Calculated properties

compound, space group, system, theory, electronic density of states near the Fermi level (within about 0.4 eV) [states/eV per atom]
Al4Ga2AuLa, P4/mmm, "Cd_Ga center, 1 in 8", DFT (PBEsol), 0.259